Computed values

| compound | space group | method | result |
|---|---|---|---|
| PtBa<sub>2</sub>Si<sub>3</sub> | No. 69 | r²SCAN | imaginary dielectric function ε<sub>2</sub> (interband only) at 0.5 eV 43; imaginary dielectric function ε<sub>2</sub> (interband only) at 0.75 eV 36; imaginary dielectric function ε<sub>2</sub> (interband only) at 1 eV 21; imaginary dielectric function ε<sub>2</sub> (interband only) at 1.25 eV 17; imaginary dielectric function ε<sub>2</sub> (interband only) at 1.5 eV 11; imaginary dielectric function ε<sub>2</sub> (interband only) at 2 eV 6.2 |
| CuPd<sub>2</sub>W | No. 123 | r²SCAN | imaginary dielectric function ε<sub>2</sub> (interband only) at 3 eV 22; imaginary dielectric function ε<sub>2</sub> (interband only) at 5 eV 7.1 |
| Pt<sub>15</sub>ZrMg<sub>4</sub> | No. 123 | r²SCAN | imaginary dielectric function ε<sub>2</sub> (interband only) at 0.5 eV 75; imaginary dielectric function ε<sub>2</sub> (interband only) at 0.75 eV 51; imaginary dielectric function ε<sub>2</sub> (interband only) at 1 eV 35; imaginary dielectric function ε<sub>2</sub> (interband only) at 1.25 eV 31; imaginary dielectric function ε<sub>2</sub> (interband only) at 1.5 eV 28; imaginary dielectric function ε<sub>2</sub> (interband only) at 2 eV 33 |
| NbPd5Zn4 | P4/mmm | r²SCAN | imaginary dielectric function ε<sub>2</sub> (interband only) at 0.5 eV 56; imaginary dielectric function ε<sub>2</sub> (interband only) at 0.75 eV 58; imaginary dielectric function ε<sub>2</sub> (interband only) at 1 eV 46; imaginary dielectric function ε<sub>2</sub> (interband only) at 1.25 eV 29; imaginary dielectric function ε<sub>2</sub> (interband only) at 1.5 eV 22; imaginary dielectric function ε<sub>2</sub> (interband only) at 2 eV 14 |
| Pd<sub>7</sub>P<sub>3</sub> | No. 148 | r²SCAN | imaginary dielectric function ε<sub>2</sub> (interband only) at 3 eV 9.8; imaginary dielectric function ε<sub>2</sub> (interband only) at 5 eV 7.8 |
| Zn<sub>2</sub>Rh<sub>4</sub>FeHf | No. 123 | r²SCAN | imaginary dielectric function ε<sub>2</sub> (interband only) at 0.5 eV 22; imaginary dielectric function ε<sub>2</sub> (interband only) at 0.75 eV 37; imaginary dielectric function ε<sub>2</sub> (interband only) at 1 eV 33; imaginary dielectric function ε<sub>2</sub> (interband only) at 1.25 eV 33; imaginary dielectric function ε<sub>2</sub> (interband only) at 1.5 eV 29; imaginary dielectric function ε<sub>2</sub> (interband only) at 2 eV 25 |
| YNiCuAl | R3m | r²SCAN | imaginary dielectric function ε<sub>2</sub> (interband only) at 0.5 eV 65; imaginary dielectric function ε<sub>2</sub> (interband only) at 0.75 eV 39; imaginary dielectric function ε<sub>2</sub> (interband only) at 1 eV 22; imaginary dielectric function ε<sub>2</sub> (interband only) at 1.25 eV 15; imaginary dielectric function ε<sub>2</sub> (interband only) at 1.5 eV 12; imaginary dielectric function ε<sub>2</sub> (interband only) at 2 eV 12 |
| Hg<sub>3</sub>Gd | No. 194 | r²SCAN | imaginary dielectric function ε<sub>2</sub> (interband only) at 3 eV 11; imaginary dielectric function ε<sub>2</sub> (interband only) at 5 eV 4.9 |
| Heusler SnNi<sub>2</sub>Lu | No. 225 | r²SCAN | imaginary dielectric function ε<sub>2</sub> (interband only) at 0.5 eV 44; imaginary dielectric function ε<sub>2</sub> (interband only) at 0.75 eV 30; imaginary dielectric function ε<sub>2</sub> (interband only) at 1 eV 28; imaginary dielectric function ε<sub>2</sub> (interband only) at 1.25 eV 24; imaginary dielectric function ε<sub>2</sub> (interband only) at 1.5 eV 22; imaginary dielectric function ε<sub>2</sub> (interband only) at 2 eV 16 |
| Bi<sub>3</sub>Ni<sub>2</sub>Te | No. 12 | r²SCAN | imaginary dielectric function ε<sub>2</sub> (interband only) at 3 eV 17; imaginary dielectric function ε<sub>2</sub> (interband only) at 5 eV 7.4 |
| Zn<sub>4</sub>Ba<sub>3</sub>Ge<sub>4</sub> | No. 71 | r²SCAN | imaginary dielectric function ε<sub>2</sub> (interband only) at 3 eV 14; imaginary dielectric function ε<sub>2</sub> (interband only) at 5 eV 6.8 |
| Ni<sub>2</sub>BaSb<sub>2</sub> | No. 11 | r²SCAN | imaginary dielectric function ε<sub>2</sub> (interband only) at 3 eV 9.3; imaginary dielectric function ε<sub>2</sub> (interband only) at 5 eV 6.3 |
| Sn<sub>2</sub>Sr<sub>2</sub>As<sub>2</sub>P | No. 12 | r²SCAN+rVV10 | imaginary dielectric function ε<sub>2</sub> (interband only) at 0.5 eV 1.3; imaginary dielectric function ε<sub>2</sub> (interband only) at 0.75 eV 0.58; imaginary dielectric function ε<sub>2</sub> (interband only) at 1 eV 1.4; imaginary dielectric function ε<sub>2</sub> (interband only) at 1.25 eV 8.0; imaginary dielectric function ε<sub>2</sub> (interband only) at 1.5 eV 9.9; imaginary dielectric function ε<sub>2</sub> (interband only) at 2 eV 9.1 |
| AlPd<sub>5</sub>Si | No. 123 | r²SCAN | imaginary dielectric function ε<sub>2</sub> (interband only) at 3 eV 10; imaginary dielectric function ε<sub>2</sub> (interband only) at 5 eV 4.8 |
| Mg<sub>4</sub>LaSr<sub>3</sub> | No. 123 | r²SCAN | imaginary dielectric function ε<sub>2</sub> (interband only) at 3 eV 6.6; imaginary dielectric function ε<sub>2</sub> (interband only) at 5 eV 2.2 |
| Ru<sub>5</sub>Ta<sub>2</sub>Si | No. 55 | r²SCAN | imaginary dielectric function ε<sub>2</sub> (interband only) at 3 eV 32; imaginary dielectric function ε<sub>2</sub> (interband only) at 5 eV 16 |
| Cu<sub>6</sub>Hf<sub>2</sub>Mg | No. 191 | r²SCAN | imaginary dielectric function ε<sub>2</sub> (interband only) at 0.5 eV 95; imaginary dielectric function ε<sub>2</sub> (interband only) at 0.75 eV 75; imaginary dielectric function ε<sub>2</sub> (interband only) at 1 eV 56; imaginary dielectric function ε<sub>2</sub> (interband only) at 1.25 eV 33; imaginary dielectric function ε<sub>2</sub> (interband only) at 1.5 eV 20; imaginary dielectric function ε<sub>2</sub> (interband only) at 2 eV 12 |
| PtSc<sub>2</sub>Si | No. 38 | r²SCAN | imaginary dielectric function ε<sub>2</sub> (interband only) at 3 eV 13; imaginary dielectric function ε<sub>2</sub> (interband only) at 5 eV 9.4 |
| PtTe | No. 131 | r²SCAN+rVV10 | imaginary dielectric function ε<sub>2</sub> (interband only) at 3 eV 14; imaginary dielectric function ε<sub>2</sub> (interband only) at 5 eV 7.6 |
| Sn<sub>3</sub>Au<sub>2</sub>Y<sub>2</sub> | No. 63 | r²SCAN | imaginary dielectric function ε<sub>2</sub> (interband only) at 0.5 eV 80; imaginary dielectric function ε<sub>2</sub> (interband only) at 0.75 eV 55; imaginary dielectric function ε<sub>2</sub> (interband only) at 1 eV 43; imaginary dielectric function ε<sub>2</sub> (interband only) at 1.25 eV 36; imaginary dielectric function ε<sub>2</sub> (interband only) at 1.5 eV 36; imaginary dielectric function ε<sub>2</sub> (interband only) at 2 eV 28 |
| Sc5Rh4Si6 | Immm | r²SCAN | imaginary dielectric function ε<sub>2</sub> (interband only) at 0.5 eV 42; imaginary dielectric function ε<sub>2</sub> (interband only) at 0.75 eV 35; imaginary dielectric function ε<sub>2</sub> (interband only) at 1 eV 21; imaginary dielectric function ε<sub>2</sub> (interband only) at 1.25 eV 20; imaginary dielectric function ε<sub>2</sub> (interband only) at 1.5 eV 20; imaginary dielectric function ε<sub>2</sub> (interband only) at 2 eV 14 |
| ZnAu<sub>5</sub>Mg<sub>6</sub> | No. 71 | r²SCAN | imaginary dielectric function ε<sub>2</sub> (interband only) at 0.5 eV 56; imaginary dielectric function ε<sub>2</sub> (interband only) at 0.75 eV 28; imaginary dielectric function ε<sub>2</sub> (interband only) at 1 eV 25; imaginary dielectric function ε<sub>2</sub> (interband only) at 1.25 eV 31; imaginary dielectric function ε<sub>2</sub> (interband only) at 1.5 eV 39; imaginary dielectric function ε<sub>2</sub> (interband only) at 2 eV 12 |
| RhMgCa<sub>2</sub>Sr | No. 123 | r²SCAN | imaginary dielectric function ε<sub>2</sub> (interband only) at 3 eV 5.2; imaginary dielectric function ε<sub>2</sub> (interband only) at 5 eV 2.5 |
| GaNi<sub>3</sub>La<sub>2</sub> | No. 69 | r²SCAN | imaginary dielectric function ε<sub>2</sub> (interband only) at 0.5 eV 87; imaginary dielectric function ε<sub>2</sub> (interband only) at 0.75 eV 50; imaginary dielectric function ε<sub>2</sub> (interband only) at 1 eV 34; imaginary dielectric function ε<sub>2</sub> (interband only) at 1.25 eV 34; imaginary dielectric function ε<sub>2</sub> (interband only) at 1.5 eV 32; imaginary dielectric function ε<sub>2</sub> (interband only) at 2 eV 21 |